Simulation summary

Calculations on In<sub>4</sub>GaSb<sub>2</sub>As<sub>3</sub> (space group Cm, #8) with r²SCAN yield a conventional cell volume of 596.4 Å³ and a number of formula units Z of 2.
With r²SCAN, we obtain for BeSnP<sub>2</sub> (beryllium tin phosphide) (space group Pna2<sub>1</sub>, #33) a volume of the unit cell (Z = 4) of 317.8 Å³.
With mBEEF, we obtain for B8 barium oxide a cell volume V of 82.85 Å³ and a number of formula units Z of 2.
With AM05, we obtain for SrAgAuSnS<sub>4</sub> (space group C2, #5) a unit cell volume of 391.8 Å³ and a number of atoms in the cell of 16.
With r²SCAN+D3(BJ), we obtain for Lu<sub>4</sub>S<sub>3</sub>O<sub>4</sub> (space group Amm2, #38) a conventional cell volume of 344.9 Å³, a number of atoms in the cell of 22 and a volume per atom of 15.68 Å³.
Calculations on BaS<sub>3</sub> (barium trisulfide) (space group P-42<sub>1</sub>m, #113) with PET-OMAD-S (machine-learned potential) yield a conventional cell volume of 190.7 Å³ and a number of formula units Z of 2.
With PET-OMAD-S (machine-learned potential), we obtain for ordered Ga<sub>0.25</sub>Al<sub>0.75</sub>N (space group Pm, #6) a cell volume V of 85.59 Å³ and a number of atoms in the cell of 8.
Calculations on InPo (space group Fm-3m, #225) with r²SCAN yield a conventional cell volume of 262.7 Å³, a number of formula units Z of 4 and a volume per atom of 32.84 Å³.
With r²SCAN, we obtain for VO(PO<sub>4</sub>) (vanadyl phosphate) (space group Imm2, #44) a volume of the conventional unit cell of 491.0 Å³, a number of atoms in the cell of 42 and a volume per atom of 11.69 Å³.
With GGA-PBEsol, we obtain for La6Ni4N6SbP3 (space group Amm2) a unit-cell volume (40 atoms) of 632.8 Å³.
With r²SCAN, we obtain for La2Pd5Si2 (space group P4/mmm) a unit-cell volume of 166.6 Å³ and a number of formula units Z of 1.
Calculations on GdRh<sub>2</sub>Si<sub>2</sub> (gadolinium rhodium silicide) (space group I4/mmm, #139) with r²SCAN yield a volume of the conventional unit cell of 164.3 Å³, a number of formula units Z of 2 and a volume per atom of 16.43 Å³.
With HSE06+D3, we obtain for Bi2Hg5Si4F36 (space group P-3) a cell volume V of 632.1 Å³ and a number of atoms in the cell of 47.
Calculations on intermetallic YCd<sub>5</sub> (space group F-43m, #216) with MACE-MPA-0 (machine-learned potential) yield a volume of the unit cell (Z = 4) of 569.2 Å³ and a volume per atom of 23.72 Å³.
Calculations on Eu<sub>2</sub>PtCu<sub>2</sub>Si<sub>5</sub> (europium platinum copper silicide) (space group Ibam, #72) with PBE+U yield a unit cell volume of 698.4 Å³ and a number of atoms in the cell of 40.
With PET-MAD-S 1.6 (machine-learned potential), we obtain for Fr<sub>2</sub>RbBiH<sub>3</sub>F<sub>3</sub> (space group Fmm2, #42) a unit cell volume (Z = 4) of 967.9 Å³.
Calculations on intermetallic Ta<sub>4</sub>Mn (space group I4/m, #87) with r²SCAN yield a unit cell volume (Z = 2) of 165.6 Å³.
With MS2, we obtain for ScAlSi<sub>2</sub>O<sub>7</sub> (space group C2, #5) a cell volume V of 230.1 Å³ and a number of formula units Z of 2.
With MACE-MPA-0 (machine-learned potential), we obtain for NaNbO<sub>2</sub> (sodium niobium oxide) (space group P6<sub>3</sub>/mmc, #194) a conventional cell volume (8 atoms) of 90.69 Å³.
With r²SCAN, we obtain for Li<sub>2</sub>AcGaSe<sub>3</sub>S (space group Cm, #8) a volume of the unit cell (16 atoms) of 373.0 Å³.
With DFT-LDA, we obtain for Li<sub>2</sub>CdGeS<sub>4</sub> (space group Pmn2<sub>1</sub>, #31) a volume of the unit cell (16 atoms) of 320.6 Å³.
Calculations on Mg<sub>3</sub>Pd<sub>4</sub>As (magnesium palladium arsenide) (space group R-3m, #166) with r²SCAN yield a unit-cell volume (hexagonal axes) of 374.6 Å³ and a number of atoms in the cell of 24.
With DFT-LDA, we obtain for Co (space group Im-3m) a volume of the unit cell of 20.51 Å³ and a number of atoms in the cell of 2.
With PET-MAD-S 1.6 (machine-learned potential), we obtain for Nb<sub>2</sub>AsP (space group P1, #1) a cell volume V of 268.1 Å³, a number of formula units Z of 4 and a volume per atom of 16.76 Å³.